Calculated properties

Within r²SCAN, La1 Ni1 Si1 [#198] is found to have a colour CIELAB (L*) of 80, a colour CIELAB (a*) of -1, a colour CIELAB (b*) of 12 and a colour CIELAB (C*) of 12.
Within r²SCAN, Si1 W1 Zr1 [#62] is found to have a colour CIELAB (L*) of 77, a colour CIELAB (a*) of -2, a colour CIELAB (b*) of 3 and a colour CIELAB (C*) of 4.
Al2 Mg5 [#72] was studied in r²SCAN, where its colour CIELAB (L*) equals 93, its colour CIELAB (a*) equals -1, its colour CIELAB (b*) equals -1 and its colour CIELAB (C*) equals 1.
Al1 Ge1 V6 [#200] was studied in r²SCAN, where its colour CIELAB (L*) equals 82, its colour CIELAB (a*) equals 1, its colour CIELAB (b*) equals 2 and its colour CIELAB (C*) equals 2.